DFT results

We ran PBEsol+U on SrTiF6 [No. 166] and found that its C33 is 119.8 GPa, its C44 is 17.36 GPa, its Poisson's ratio (Voigt–Reuss–Hill average) is 0.398, its polycrystalline P-wave velocity is 4.496 km s⁻¹, its transverse wave speed cT in a polycrystalline solid is 1.853 km s⁻¹ and its θD^el is 266.0 K.